Simulation summary

When In2Au3Pd2 (space group C2/m) is calculated with r²SCAN, the hull distance is 38 meV/atom, the cohesive energy per atom is 3.64 eV atom⁻¹, the density of states at the Fermi level is 0.28 per eV per atom, the band-structure Sommerfeld coefficient γ_band is 4.69 mJ/(mol K²), the crystallographic density D_x is 13.9 g cm⁻³ and the ΔH_f (incl. SOC) is -0.318 eV atom⁻¹.
We ran r²SCAN on ordered Mg0.5Zn0.5Ag (space group I-4m2) and found that its hull distance is 15 meV/atom, its cohesive energy per atom is 2.35 eV atom⁻¹, its density of states at the Fermi level is 0.22 per eV per atom, its band-structure Sommerfeld coefficient γ_band is 1.02 mJ/(mol K²) and its crystallographic density D_x is 7.62 g cm⁻³.
We ran r²SCAN on ZnPd3Zr2 (space group P4mm) and found that its hull distance is 0.0 meV/atom, its cohesive energy per atom is 4.90 eV atom⁻¹, its density of states at the Fermi level is 0.49 per eV per atom, its band-structure Sommerfeld coefficient γ_band is 6.90 mJ/(mol K²) and its crystallographic density D_x is 9.16 g cm⁻³.
When Am5CmN6 (space group C2/m) is calculated with r²SCAN, the hull distance is 0.0 meV/atom, the cohesive energy per atom is 5.01 eV atom⁻¹, the density of states at the Fermi level is 0.83 per eV per atom, the band-structure Sommerfeld coefficient γ_band is 2.36 ×10⁻⁴ k_B/K per atom, the crystallographic density D_x is 13.65 g cm⁻³ and the total magnetic moment is 37 μB per formula unit.
We ran r²SCAN on Sc2HfGa5 (space group I4mm) and found that its hull distance is 70 meV/atom, its cohesive energy per atom is 4.13 eV atom⁻¹, its density of states at the Fermi level is 0.38 per eV per atom, its band-structure Sommerfeld coefficient γ_band is 7.20 mJ/(mol K²), its crystallographic density D_x is 7.17 g cm⁻³ and its ΔH_f (incl. SOC) is -0.550 eV atom⁻¹.
We ran r²SCAN on MnBiAg2S4 (space group Pmn21) and found that its hull distance is 89 meV/atom, its cohesive energy per atom is 3.27 eV atom⁻¹, its density of states at the Fermi level is 0.30 per eV per atom, its band-structure Sommerfeld coefficient γ_band is 5.60 mJ/(mol K²), its crystallographic density D_x is 5.20 g cm⁻³ and its ΔH_f (incl. SOC) is -0.349 eV atom⁻¹.
We ran r²SCAN on Ga6Au2LaBa3 (space group P6/mmm) and found that its hull distance is 60 meV/atom, its cohesive energy per atom is 3.48 eV atom⁻¹, its density of states at the Fermi level is 0.71 per eV per atom, its band-structure Sommerfeld coefficient γ_band is 20.2 mJ/(mol K²), its crystallographic density D_x is 6.87 g cm⁻³ and its ΔH_f (incl. SOC) is -0.663 eV atom⁻¹.
We ran r²SCAN on GaV6Ti (space group Amm2) and found that its hull distance is 65 meV/atom, its cohesive energy per atom is 4.54 eV atom⁻¹, its density of states at the Fermi level is 0.84 per eV per atom, its band-structure Sommerfeld coefficient γ_band is 15.92 mJ/(mol K²) and its crystallographic density D_x is 6.22 g cm⁻³.
We ran r²SCAN on Ag2PtRhBa6 (space group P21/c) and found that its hull distance is 29 meV/atom, its cohesive energy per atom is 3.27 eV atom⁻¹, its density of states at the Fermi level is 0.70 per eV per atom, its band-structure Sommerfeld coefficient γ_band is 16.5 mJ/(mol K²), its crystallographic density D_x is 5.59 g cm⁻³ and its ΔH_f (incl. SOC) is -0.348 eV atom⁻¹.
We ran r²SCAN on Ni12V2P7 (space group P-6) and found that its hull distance is 25 meV/atom, its cohesive energy per atom is 4.82 eV atom⁻¹, its density of states at the Fermi level is 0.42 per eV per atom, its band-structure Sommerfeld coefficient γ_band is 20.6 mJ/(mol K²) and its crystallographic density D_x is 7.14 g cm⁻³.
We ran r²SCAN on Ir4CoV5 (space group P4/mmm) and found that its hull distance is 79 meV/atom, its cohesive energy per atom is 6.12 eV atom⁻¹, its density of states at the Fermi level is 0.92 per eV per atom, its band-structure Sommerfeld coefficient γ_band is 21.7 mJ/(mol K²), its crystallographic density D_x is 13.44 g cm⁻³ and its ΔH_f (incl. SOC) is -0.458 eV atom⁻¹.
When PdCoTi4 (space group P4/mmm) is calculated with r²SCAN, the hull distance is 9 meV/atom, the cohesive energy per atom is 4.95 eV atom⁻¹, the density of states at the Fermi level is 0.65 per eV per atom, the band-structure Sommerfeld coefficient γ_band is 9.24 mJ/(mol K²) and the crystallographic density D_x is 6.51 g cm⁻³.
When Mg6AgGa2 (space group C2/m) is calculated with r²SCAN, the hull distance is 79 meV/atom, the cohesive energy per atom is 2.17 eV atom⁻¹, the density of states at the Fermi level is 0.31 per eV per atom, the band-structure Sommerfeld coefficient γ_band is 6.66 mJ/(mol K²) and the crystallographic density D_x is 3.71 g cm⁻³.
We ran r2SCAN+U on TiCr2BiO8 (space group Cmmm) and found that its hull distance is 112 meV/atom, its density of states at the Fermi level is 0.19 per eV per atom, its band-structure Sommerfeld coefficient γ_band is 5.5 mJ/(mol K²), its crystallographic density D_x is 6.22 g cm⁻³ and its ΔH_f (incl. SOC) is -2.043 eV atom⁻¹.
When PtMgSi (space group Pnma) is calculated with r²SCAN, the hull distance is 2 meV/atom, the cohesive energy per atom is 4.79 eV atom⁻¹, the density of states at the Fermi level is 0.27 per eV per atom, the band-structure Sommerfeld coefficient γ_band is 1.89 mJ/(mol K²), the crystallographic density D_x is 8.56 g cm⁻³ and the ΔH_f (incl. SOC) is -0.759 eV atom⁻¹.
When Co4Y5 (space group C2/m) is calculated with r²SCAN, the hull distance is 66 meV/atom, the cohesive energy per atom is 4.43 eV atom⁻¹, the density of states at the Fermi level is 0.55 per eV per atom, the band-structure Sommerfeld coefficient γ_band is 11.61 mJ/(mol K²) and the crystallographic density D_x is 5.73 g cm⁻³.
We ran r²SCAN on GaZnPt2La (space group I-4m2) and found that its hull distance is 21 meV/atom, its cohesive energy per atom is 4.89 eV atom⁻¹, its density of states at the Fermi level is 0.53 per eV per atom, its band-structure Sommerfeld coefficient γ_band is 6.20 mJ/(mol K²), its crystallographic density D_x is 11.22 g cm⁻³ and its ΔH_f (incl. SOC) is -0.944 eV atom⁻¹.
When Sc2Pd8P (space group Immm) is calculated with r²SCAN, the hull distance is 84 meV/atom, the cohesive energy per atom is 4.76 eV atom⁻¹, the density of states at the Fermi level is 0.35 per eV per atom, the band-structure Sommerfeld coefficient γ_band is 9.0 mJ/(mol K²) and the crystallographic density D_x is 9.35 g cm⁻³.
We ran r²SCAN on Pd16Se7 (space group I-43m) and found that its hull distance is 22 meV/atom, its cohesive energy per atom is 3.86 eV atom⁻¹, its density of states at the Fermi level is 0.69 per eV per atom, its band-structure Sommerfeld coefficient γ_band is 37.3 mJ/(mol K²) and its crystallographic density D_x is 9.45 g cm⁻³.
We ran r²SCAN on FeCu2Al3 (space group P4/mmm) and found that its hull distance is 5 meV/atom, its cohesive energy per atom is 4.12 eV atom⁻¹, its density of states at the Fermi level is 0.17 per eV per atom, its band-structure Sommerfeld coefficient γ_band is 2.40 mJ/(mol K²) and its crystallographic density D_x is 5.86 g cm⁻³.
When Al3PtZr2 (space group R-3m) is calculated with r²SCAN, the hull distance is 0.0 meV/atom, the cohesive energy per atom is 5.53 eV atom⁻¹, the density of states at the Fermi level is 0.29 per eV per atom, the band-structure Sommerfeld coefficient γ_band is 4.14 mJ/(mol K²), the crystallographic density D_x is 7.36 g cm⁻³ and the ΔH_f (incl. SOC) is -0.884 eV atom⁻¹.
We ran r2SCAN+rVV10 on MnTaTe2 (space group Cmce) and found that its hull distance is 145 meV/atom, its cohesive energy per atom is 4.53 eV atom⁻¹, its density of states at the Fermi level is 0.32 per eV per atom, its band-structure Sommerfeld coefficient γ_band is 3.00 mJ/(mol K²), its crystallographic density D_x is 8.44 g cm⁻³ and its ΔH_f (incl. SOC) is -0.323 eV atom⁻¹.
When Al3Mo2Sc4C3 (space group C2/c) is calculated with r²SCAN, the hull distance is 18 meV/atom, the cohesive energy per atom is 5.63 eV atom⁻¹, the density of states at the Fermi level is 0.41 per eV per atom, the band-structure Sommerfeld coefficient γ_band is 11.8 mJ/(mol K²) and the crystallographic density D_x is 4.36 g cm⁻³.
We ran r²SCAN on ZrTiGa2 (space group Pmmm) and found that its hull distance is 92 meV/atom, its cohesive energy per atom is 4.55 eV atom⁻¹, its density of states at the Fermi level is 0.58 per eV per atom, its band-structure Sommerfeld coefficient γ_band is 5.48 mJ/(mol K²) and its crystallographic density D_x is 6.75 g cm⁻³.